Computed values

compound & symmetry & functional & result \\
\hline
Ag$_2$CdGeS$_2$Se$_2$ & Fmm2, orthorhombic & hybrid DFT (HSE06) & unit-cell volume (32 atoms) 796.3 Å³; volume per atom 24.89 Å³ \\
LiZrIrGe & F$\bar{4}$3m, cubic & DFT (PBEsol) & unit-cell volume (Z = 4) 239.8 Å³; volume per atom 14.98 Å³ \\
RbCd4S4Br & P3m1 & DFT (r2SCAN) & unit-cell volume (Z = 1) 276.0 Å³; volume per atom 27.60 Å³ \\
Na$_2$TaNb$_5$O$_{16}$ & P1, triclinic & SevenNet-0 (machine-learned potential) & unit-cell volume 308.2 Å³; number of formula units Z 1; volume per atom 12.84 Å³ \\
HfSbCl & P3m1 & PBE+D3(BJ) & unit-cell volume 69.28 Å³; number of formula units Z 1 \\
TlPb$_2$Br$_5$ & I4/mcm, tetragonal & r²SCAN+rVV10 & unit-cell volume 981.8 Å³; number of atoms in the cell 32 \\
EuUO$_4$ & R$\bar{3}$m, rhombohedral & DFT (r2SCAN) & unit-cell volume (hexagonal axes) 238.7 Å³; number of formula units Z 3 \\
Ba2Ca2TlBi & P4mm & DFT (r2SCAN) & unit-cell volume 239.1 Å³; number of formula units Z 1 \\
RbZn$_3$ScS$_5$ & R3m, rhombohedral & HSEsol & unit-cell volume (hexagonal axes) 630.9 Å³; number of formula units Z 3 \\
Li$_2$V$_6$O$_{15}$ & C2/m, monoclinic & r²SCAN+U & unit-cell volume 520.7 Å³; number of atoms in the cell 46 \\
MgSc$_2$GeN$_4$ & I$\bar{4}$2m, tetragonal & r²SCAN+D3(BJ) & unit-cell volume (16 atoms) 208.8 Å³ \\
Pt$_2$Sn & I4/mmm, tetragonal & DFT (r2SCAN) & unit-cell volume (6 atoms) 115.6 Å³; volume per atom 19.27 Å³ \\